DFT results

According to DFT-HSE06, Fe3GaO6 (P3, No. 143) has a unit cell volume (Z = 3) of 298.8 Å³.
According to DFT-PBE, Ca2Mn3Ni9As7 (P-6, No. 174) has a unit cell volume (Z = 1) of 299.2 Å³ and a volume per atom of 14.25 Å³.
At the MACE-MPA-0 (machine-learned potential) level, La3As2P (P-3m1, No. 164) shows a unit cell volume of 174.5 Å³ and a number of atoms in the cell of 6.
At the DFT-r2SCAN level, L12 Pt3Zn shows a unit cell volume (Z = 1) of 59.08 Å³ and a volume per atom of 14.77 Å³.
At the DFT (LDA) level, Ag2Au (P-3m1, No. 164) shows a unit cell volume of 49.04 Å³ and a number of formula units Z of 1.
At the DFT-r2SCAN level, layered perovskite strontium pyroniobate (Cmc21, No. 36) shows a unit cell volume (44 atoms) of 610.7 Å³.
At the DFT-PBEsol level, CdHfAs2O8 (I-4m2, No. 119) shows a unit cell volume of 292.0 Å³, a number of atoms in the cell of 24 and a volume per atom of 12.17 Å³.
At the DFT-r2SCAN level, YVSe4 (I41/a, No. 88) shows a unit cell volume (24 atoms) of 604.3 Å³.
According to r2SCAN+U, Nb6V3O11 (C2) has a unit cell volume (Z = 2) of 470.4 Å³ and a volume per atom of 11.76 Å³.
According to r2SCAN+rVV10, rhombohedral BFO (R3c, No. 161) has a unit cell volume (hexagonal axes, Z = 6) of 367.2 Å³ and a volume per atom of 12.24 Å³.
At the r2SCAN+rVV10 level, (ClO2)SbF6 (Cmm2, No. 35) shows a unit cell volume of 283.0 Å³ and a number of atoms in the cell of 20.
According to MACE-MPA-0+D3(BJ) (machine-learned potential), BaWN3 (C2/m, No. 12) has a unit cell volume of 332.8 Å³ and a number of formula units Z of 4.
According to DFT-HSE06, PbZn3S2Se2 (Pm, No. 6) has a unit cell volume of 198.2 Å³ and a number of atoms in the cell of 8.
At the r2SCAN+D4 level, Nb2WO5I6 (C2, No. 5) shows a unit cell volume of 758.8 Å³ and a number of formula units Z of 2.
At the r2SCAN+D3(BJ) level, HfTiCl6 (P-31m, No. 162) shows a unit cell volume of 197.8 Å³ and a number of formula units Z of 1.
According to DFT-r2SCAN, Ga5AlAs6 (C222, No. 21) has a unit cell volume of 546.5 Å³ and a number of formula units Z of 2.
According to rVV10, TaW2ReSe8 (Pmm2, No. 25) has a unit cell volume (12 atoms) of 257.2 Å³.
At the DFT-PBEsol level, MgBNi3 (Pm-3m, No. 221) shows a unit cell volume (Z = 1) of 55.79 Å³.
At the PET-MAD-S 1.6 (machine-learned potential) level, SnGeO4 (P21/c, No. 14) shows a unit cell volume of 127.6 Å³ and a number of formula units Z of 2.
At the DFT-r2SCAN level, boron subphosphide (Cmce, No. 64) shows a unit cell volume (Z = 8) of 511.8 Å³ and a volume per atom of 9.140 Å³.
According to DFT-PBEsol, cubic perovskite KPbCl3 has a unit cell volume of 175.0 Å³ and a number of atoms in the cell of 5.
At the SevenNet-l3i5+D3(BJ) (machine-learned potential) level, tetragonal BTO (P4mm, No. 99) shows a unit cell volume of 65.33 Å³ and a number of atoms in the cell of 5.
According to MACE-MPA-0 (machine-learned potential), HfGe3O8 (C2/m, No. 12) has a unit cell volume of 249.5 Å³ and a number of atoms in the cell of 24.
According to r2SCAN+SOC, YAl2GaN4 (Pm) has a unit cell volume (Z = 1) of 99.39 Å³ and a volume per atom of 12.42 Å³.